Computed values

| Compound | Space group | Case | Functional | Zero phonon line (electron capture at charge 0) [eV] | Relaxation energy (electron capture at charge 0) [eV] | Mean phonon energy (electron capture at charge 0) [meV] | Lower bound on the Huang Rhys factor (electron capture at charge 0) | Classical barrier to nonradiative capture (electron capture at charge 0) [eV] | Emission peak if radiative (electron capture at charge 0) [eV] |
|---|---|---|---|---|---|---|---|---|---|
| Si$_{2}$CN$_{4}$ | Aea2 | tin atom occupying a carbon lattice site (SnC) | DD-RSH-CAM | 3.89 | 1.55 | 62 | 25.0 | 0.89 | 2.34 |